First-principles data

When Nb18Fe4O51 (space group C2/m) is calculated with DFT (r2SCAN), the V/N is 13.6 Å³ per atom.

We ran hybrid DFT (HSE06) on Ca4PS2Cl (space group I4/mmm) and found that its V/N is 24.0 Å³ per atom.

We ran DFT (r2SCAN) on In4Ti8BN3 (space group P-3m1) and found that its V/N is 14.8 Å³ per atom.

We ran DFT (r2SCAN) on SnFe8Hf3 (space group R3m) and found that its V/N is 14.4 Å³ per atom.

We ran DFT (r2SCAN) on Ba3Sc2F12 (space group P4/mbm) and found that its V/N is 14.8 Å³ per atom.

When CsTlCeBr6 (space group P-31c) is calculated with r2SCAN+rVV10, the V/N is 42.5 Å³ per atom.

We ran DFT (r2SCAN) on AlPdTi4 (space group P4/mmm) and found that its V/N is 16.2 Å³ per atom.

When ordered Cs0.75K0.25I (space group Cmmm) is calculated with DFT (r2SCAN), the V/N is 55.5 Å³ per atom.